{"formula": "Zr₄Ge₃Si", "sg": "#6", "xc": "r2SCAN", "remark": "metallic, and in good metals electrons carry most of the heat", "bulk over shear modulus": 1.68, "longitudinal sound speed [km/s]": 5.98, "transverse sound speed [km/s]": 3.44, "mean sound speed [km/s]": 3.82, "Debye temperature [K]": 430, "minimum lattice thermal conductivity [W/(m K)]": 1.0}
{"formula": "CaNi₂Sb", "sg": "#166", "xc": "r2SCAN", "remark": "metallic, and in good metals electrons carry most of the heat", "bulk over shear modulus": 2.17, "longitudinal sound speed [km/s]": 4.49, "transverse sound speed [km/s]": 2.40, "mean sound speed [km/s]": 2.68, "Debye temperature [K]": 297, "minimum lattice thermal conductivity [W/(m K)]": 0.71}
{"formula": "barium diselenite", "sg": "#14", "xc": "r2SCAN", "bulk over shear modulus": 1.88, "longitudinal sound speed [km/s]": 3.73, "transverse sound speed [km/s]": 2.08, "mean sound speed [km/s]": 2.31, "Debye temperature [K]": 271, "minimum lattice thermal conductivity [W/(m K)]": 0.68}
{"formula": "Ca₂Pd₃P", "sg": "#166", "xc": "r2SCAN", "remark": "metallic, and in good metals electrons carry most of the heat", "bulk over shear modulus": 3.04, "longitudinal sound speed [km/s]": 4.69, "transverse sound speed [km/s]": 2.24, "mean sound speed [km/s]": 2.52, "Debye temperature [K]": 287, "minimum lattice thermal conductivity [W/(m K)]": 0.74}
{"formula": "LaMg2PtAu", "sg": "I4mm", "xc": "r2SCAN", "remark": "metallic, and in good metals electrons carry most of the heat", "bulk over shear modulus": 3.54, "longitudinal sound speed [km/s]": 3.56, "transverse sound speed [km/s]": 1.61, "mean sound speed [km/s]": 1.82, "Debye temperature [K]": 193, "minimum lattice thermal conductivity [W/(m K)]": 0.48}
{"formula": "Sc₅RhIr₄", "sg": "#123", "xc": "r2SCAN", "remark": "metallic, and in good metals electrons carry most of the heat", "bulk over shear modulus": 2.31, "longitudinal sound speed [km/s]": 5.00, "transverse sound speed [km/s]": 2.62, "mean sound speed [km/s]": 2.93, "Debye temperature [K]": 342, "minimum lattice thermal conductivity [W/(m K)]": 0.88}
{"formula": "ZrNi3Zn9", "sg": "C2/m", "xc": "r2SCAN", "remark": "metallic, and in good metals electrons carry most of the heat", "bulk over shear modulus": 2.00, "longitudinal sound speed [km/s]": 5.17, "transverse sound speed [km/s]": 2.83, "mean sound speed [km/s]": 3.16, "Debye temperature [K]": 394, "minimum lattice thermal conductivity [W/(m K)]": 1.1}
{"formula": "lithium tantalate", "sg": "#160", "xc": "r2SCAN", "bulk over shear modulus": 3.10, "longitudinal sound speed [km/s]": 6.19, "transverse sound speed [km/s]": 2.94, "mean sound speed [km/s]": 3.31, "Debye temperature [K]": 427, "minimum lattice thermal conductivity [W/(m K)]": 1.3, "experimental value": "LiTaO3 (R3c): longitudinal speed of sound = 6.2 km/s (single crystal); LiTaO3 (trigonal, R3c): transverse speed of sound = 3.514 km/s (298 K, Hill average of measured adiabatic single-crystal elastic constants), Debye temperature = 527.6 K (298 K, from elastic constants, Hill average of single-crystal elastic constants)"}